We ran SCAN on ZrIrCuAl in P-43m (remark: doubtful: it includes the strain energy of another functional's geometry) and found that its energy per atom referenced to the F$\bar{4}$3m atomic arrangement is 67.93 meV per atom.